DFT (r2SCAN) gives the (100) surface of Sr3NF3 (space group Pm-3m) (ending in SrF2 over Sr2NF, from the bulk band edges) a surface ionization potential (IP) of 2.0 eV. DFT (r2SCAN) gives PuPt2GeH (space group Cmcm) a DOS at E_F of 0.42 per eV per atom. r2SCAN+rVV10 predicts that Cs2Li2CaI6 (space group C2/m) has a magnitude of the Li quadrupole coupling constant of 0.205 MHz, a Li NQR frequency ν_NQR (highest line) of 0.103 MHz, an electric field gradient V_zz at Ca of -0.62 ×10²¹ V/m², a (V_xx − V_yy)/V_zz at the Ca site of 0.95, a magnitude of the Ca quadrupole coupling constant of 0.609 MHz and a Ca NQR frequency ν_NQR (highest line) of 0.118 MHz. BEEF-vdW gives V3B2 (space group P4/mbm) an average DOS within approximately ±0.2 eV of the Fermi level of 0.366 states/eV per atom. DFT (r2SCAN) gives Ni5RhPt4 (space group P4/mmm) a d ln M/d ln V of 0.96 and a hydrostatic bulk modulus of 232 GPa. DFT (r2SCAN) gives Ta3Nb4In (space group P4/mmm) a dip position in the reflection spectrum of 460 nm and a reflectivity at the dip of 46 %. DFT (r2SCAN) predicts that the (10-10) surface of Pd5Sn (space group R32) (5.5 Å film) has a workfunction of 4.8 eV. DFT (PBEsol) gives Sr5CaAg4In2 (space group C2/m) (remark: without LO-TO splitting) an ω_max(Γ) of 168 cm^-1. DFT (r2SCAN) gives Sc6Sn2O (space group Fm-3m) a net spin moment of 0.5 Bohr magnetons per atom. r2SCAN+U+rVV10 gives MnInO(AsO4) (space group Pnma) an atomic volume of 13 Å3/atom. r2SCAN+SOC predicts that CsFeInH6 (space group P312) has a valence-band spin splitting Δ_v of 81 meV, a conduction-band spin splitting of 0.00 meV and a linear spin-splitting coefficient of the conduction band of 0.07 eV Å. r2SCAN+rVV10 gives a (100) slab of Mg4RhNi (space group I422) (slab thickness = 12.4 Å) a surface energy of 1.6 J/m^2. r2SCAN+SOC predicts that Y3CoNi8 (space group R-3m) has a spin-only magnetisation of 0.19 T. HSE06+SOC predicts that n-type conduction in FeSi-type PtGa has a thermoelectric power (TEP) at 900 K with doping of 1e+18 per cubic centimetre of 38 μV K⁻¹, a thermoelectric power (TEP) at 900 K with doping of 1e+19 per cubic centimetre of 38 μV K⁻¹, a thermoelectric power (TEP) at 900 K with doping of 1e+20 per cubic centimetre of 37 μV K⁻¹ and a thermoelectric power (TEP) at 900 K with doping of 1e+21 per cubic centimetre of 22 μV K⁻¹. DFT (r2SCAN) predicts that LaTa2Al4 (space group I4/mmm) has a volume-normalized absorption cross section of a small nanosphere in water (400–700 nm) of 12 μm²/μm³ and a volume-normalized absorption cross section of a small nanosphere in water (700–1350 nm) of 5.5 μm²/μm³. DFT (r2SCAN) gives Au6Sn2Sb (space group C2/m) a width of the energy range where the principal components of Re ε differ in sign of 0.00 eV and an average interband ε₂ between 800 and 2500 nm of 62.